P2Te2S9 (#9)
functional: r2SCAN+rVV10
energy above the hull (EAH): 56 meV per atom
cohesive energy of the solid: 3.12 eV/atom
density: 3.19 g/cm³
spin-orbit-corrected formation energy per atom: -0.060 eV/atom

C6H11N9O10 (#4)
functional: r2SCAN+rVV10
energy above the hull (EAH): 580 meV per atom
cohesive energy of the solid: 4.21 eV/atom
density: 1.83 g/cm³

PtRb2Br3Cl (#38)
functional: r2SCAN+rVV10
energy above the hull (EAH): 48 meV per atom
cohesive energy of the solid: 3.30 eV/atom
density: 4.41 g/cm³
spin-orbit-corrected formation energy per atom: -1.356 eV/atom

rubidium vanadium(III) diphosphate (#14)
functional: r2SCAN+U
energy above the hull (EAH): 0.0 meV per atom
density: 3.42 g/cm³

C19H17NO2 (P-1)
functional: r2SCAN+rVV10
energy above the hull (EAH): 196 meV per atom
cohesive energy of the solid: 5.13 eV/atom
density: 1.43 g/cm³

Ag2SiTe3 (#14)
functional: r2SCAN+rVV10
energy above the hull (EAH): 15 meV per atom
cohesive energy of the solid: 3.18 eV/atom
density: 6.05 g/cm³
spin-orbit-corrected formation energy per atom: -0.062 eV/atom

GaCsO2 (#64)
functional: r2SCAN meta-GGA
energy above the hull (EAH): 0.0 meV per atom
cohesive energy of the solid: 4.30 eV/atom
density: 5.06 g/cm³

NpLa3Na4Te8 (#166)
functional: r2SCAN+rVV10
energy above the hull (EAH): 1 meV per atom
cohesive energy of the solid: 4.20 eV/atom
density: 5.43 g/cm³
spin-orbit-corrected formation energy per atom: -1.528 eV/atom

Rb2BaCdSb2 (Pmc21)
functional: r2SCAN+rVV10
energy above the hull (EAH): 0.0 meV per atom
cohesive energy of the solid: 2.58 eV/atom
density: 4.98 g/cm³
spin-orbit-corrected formation energy per atom: -0.779 eV/atom

AgRb2SbS4 (#14)
functional: r2SCAN+rVV10
energy above the hull (EAH): 0.0 meV per atom
cohesive energy of the solid: 3.28 eV/atom
density: 3.87 g/cm³
spin-orbit-corrected formation energy per atom: -0.787 eV/atom

PrEr3S6 (P21/m)
functional: r2SCAN meta-GGA
remark: 4f levels left out
energy above the hull (EAH): 0.0 meV per atom
density: 5.95 g/cm³

VBaF6 (#2)
functional: r2SCAN+U
energy above the hull (EAH): 0.0 meV per atom
density: 4.52 g/cm³

Sn2HfRa3O9 (#164)
functional: r2SCAN meta-GGA
energy above the hull (EAH): 0.0 meV per atom
cohesive energy of the solid: 5.64 eV/atom
density: 9.30 g/cm³
spin-orbit-corrected formation energy per atom: -2.775 eV/atom

Sr2SnF8 (C2/m)
functional: r2SCAN meta-GGA
energy above the hull (EAH): 8 meV per atom
cohesive energy of the solid: 4.84 eV/atom
density: 4.27 g/cm³
spin-orbit-corrected formation energy per atom: -3.571 eV/atom

NiCdGe2O6 (#15)
functional: r2SCAN+U
energy above the hull (EAH): 9 meV per atom
density: 5.84 g/cm³

GaPdAg2F6 (#2)
functional: r2SCAN meta-GGA
energy above the hull (EAH): 59 meV per atom
cohesive energy of the solid: 3.61 eV/atom
density: 6.36 g/cm³

MnCuLiO4 (#74)
functional: r2SCAN+U
energy above the hull (EAH): 0.0 meV per atom
density: 4.62 g/cm³

BeSeO3·H2O (P212121)
functional: r2SCAN meta-GGA
energy above the hull (EAH): 0.0 meV per atom
cohesive energy of the solid: 4.24 eV/atom
density: 3.11 g/cm³

ordered Hf0.75Zr0.25Se2 (#166)
functional: r2SCAN+rVV10
energy above the hull (EAH): 9 meV per atom
cohesive energy of the solid: 5.51 eV/atom
density: 6.70 g/cm³
spin-orbit-corrected formation energy per atom: -1.541 eV/atom

Na3US4 (P2/c)
functional: r2SCAN meta-GGA
energy above the hull (EAH): 0.0 meV per atom
cohesive energy of the solid: 4.16 eV/atom
density: 3.96 g/cm³
spin-orbit-corrected formation energy per atom: -1.609 eV/atom

PuNa3O4 (#65)
functional: r2SCAN meta-GGA
energy above the hull (EAH): 8 meV per atom
cohesive energy of the solid: 4.64 eV/atom
density: 5.88 g/cm³
spin-orbit-corrected formation energy per atom: -2.451 eV/atom

Sn3I4Br2 (#164)
functional: r2SCAN+rVV10
energy above the hull (EAH): 27 meV per atom
cohesive energy of the solid: 2.74 eV/atom
density: 4.91 g/cm³
spin-orbit-corrected formation energy per atom: -0.589 eV/atom

Ag5YBa2S6 (#12)
functional: r2SCAN meta-GGA
energy above the hull (EAH): 0.0 meV per atom
cohesive energy of the solid: 4.12 eV/atom
density: 5.58 g/cm³

Sc3RbF10 (#51)
functional: r2SCAN meta-GGA
energy above the hull (EAH): 2 meV per atom
cohesive energy of the solid: 5.66 eV/atom
density: 3.43 g/cm³

CrAuGeS3 (#63)
functional: r2SCAN meta-GGA
energy above the hull (EAH): 96 meV per atom
cohesive energy of the solid: 3.78 eV/atom
density: 6.03 g/cm³
spin-orbit-corrected formation energy per atom: -0.505 eV/atom

K3IBrCl (#11)
functional: r2SCAN+rVV10
energy above the hull (EAH): 31 meV per atom
cohesive energy of the solid: 3.13 eV/atom
density: 2.72 g/cm³
spin-orbit-corrected formation energy per atom: -1.950 eV/atom

BaGe2O2N2 (#60)
functional: r2SCAN meta-GGA
energy above the hull (EAH): 1 meV per atom
cohesive energy of the solid: 5.02 eV/atom
density: 5.54 g/cm³

NaCo2As3O10 (P-1)
functional: r2SCAN+U
energy above the hull (EAH): 3 meV per atom
density: 4.37 g/cm³

C6H12PN3 (#160)
functional: r2SCAN+rVV10
energy above the hull (EAH): 231 meV per atom
cohesive energy of the solid: 4.24 eV/atom
density: 1.50 g/cm³

CsTl2MnCl5 (I4/mcm)
functional: r2SCAN+U+rVV10
energy above the hull (EAH): 27 meV per atom
density: 4.84 g/cm³
spin-orbit-corrected formation energy per atom: -1.548 eV/atom

NaVO2(IO3)2·H2O (P21)
functional: r2SCAN+rVV10
energy above the hull (EAH): 0.0 meV per atom
cohesive energy of the solid: 3.83 eV/atom
density: 4.11 g/cm³
spin-orbit-corrected formation energy per atom: -1.202 eV/atom

rutile manganese difluoride
functional: r2SCAN+U
energy above the hull (EAH): 0.0 meV per atom
density: 3.89 g/cm³
expt.: density 3.891 g/cm³ (298 K)